Simulation summary

With r2SCAN+rVV10, we obtain for amorphous As15Se85 (remark: a learned potential made the glass; this method failed its lab check; its conductivities tend to be low) a κAF at 300 K of 0.134 W/(m K) and an α(300 K) of 0.104 mm²/s.
With r2SCAN+rVV10, we obtain for amorphous 19Al2O3·8.3GeO2·72.6TeO2 (remark: a learned potential made the glass; this method failed its lab check; its conductivities tend to be low) a κAF at 300 K of 0.543 W/(m K) and an α(300 K) of 0.265 mm²/s.
Calculations on a-Si64B18C5H13 (mass density 2.414 g cm⁻³) with r2SCAN+rVV10 (remark: a learned potential made the glass; this method failed its lab check; its conductivities tend to be low) yield a κAF at 300 K of 0.717 W/(m K) and an α(300 K) of 0.365 mm²/s.
With r2SCAN+rVV10, we obtain for a-Hf0.8Al0.11Zr0.09O1.439N0.337 (remark: a learned potential made the glass; this method failed its lab check; its conductivities tend to be low) a κAF at 300 K of 0.818 W/(m K) and an α(300 K) of 0.328 mm²/s.
Calculations on amorphous 67.5TiO2·23.2Nb2O5·9.3Ta2O5 with r2SCAN+rVV10 (remark: a learned potential made the glass; this method failed its lab check; its conductivities tend to be low) yield a κAF at 300 K of 0.893 W/(m K) and an α(300 K) of 0.374 mm²/s.
Calculations on amorphous 30.7Al2O3·47.1HfO2·22.2WO3 with r2SCAN+rVV10 (remark: a learned potential made the glass; this method failed its lab check; its conductivities tend to be low) yield a κAF at 300 K of 0.765 W/(m K) and an α(300 K) of 0.326 mm²/s.
Calculations on a-Ge13Sb54Te33 with r2SCAN+rVV10 (remark: a learned potential made the glass; this method failed its lab check; its conductivities tend to be low) yield a κAF at 300 K of 0.161 W/(m K) and an α(300 K) of 0.131 mm²/s.
With r2SCAN+rVV10, we obtain for a-Si66N34 (mass density 3.3 g cm⁻³) (remark: a learned potential made the glass; the glass is under strong stress; this method failed its lab check; its conductivities tend to be low) a κAF at 300 K of 1.05 W/(m K) and an α(300 K) of 0.456 mm²/s.
With r2SCAN+rVV10, we obtain for amorphous 43.9HfO2·34.1ZrO2·12.2Y2O3·9.8Sc2O3 (remark: a learned potential made the glass; this method failed its lab check; its conductivities tend to be low) a κAF at 300 K of 0.895 W/(m K) and an α(300 K) of 0.358 mm²/s.
Calculations on amorphous Al65Si35 oxynitride with 25% N with r2SCAN+rVV10 (remark: a learned potential made the glass; this method failed its lab check; its conductivities tend to be low) yield a κAF at 300 K of 1.31 W/(m K) and an α(300 K) of 0.586 mm²/s.
With r2SCAN+rVV10, we obtain for a-As34Te66 (remark: a learned potential made the glass; this method failed its lab check; its conductivities tend to be low) a κAF at 300 K of 0.131 W/(m K) and an α(300 K) of 0.109 mm²/s.
With r2SCAN+rVV10, we obtain for amorphous 50ZnO·30GeO2·20WO3 (remark: a learned potential made the glass; this method failed its lab check; its conductivities tend to be low) a κAF at 300 K of 0.606 W/(m K) and an α(300 K) of 0.261 mm²/s.
Calculations on a-Hf0.77Al0.15Zr0.08O1.353N0.382 with r2SCAN+rVV10 (remark: a learned potential made the glass; this method failed its lab check; its conductivities tend to be low) yield a κAF at 300 K of 0.831 W/(m K) and an α(300 K) of 0.331 mm²/s.